Computed values

[r2SCAN shifted to the HSE06 gap] orthorhombic SrGdO4B (#62): onset of direct absorption at 1 per μm = 6.03 eV, calculated onset above band gap = 0.33 eV, onset of direct absorption at 10 per μm = 6.54 eV, direct absorption at 589 nm = 0.00 per μm, efficiency of an ideal solar cell 0.5 μm thick by direct absorption = 0.0 %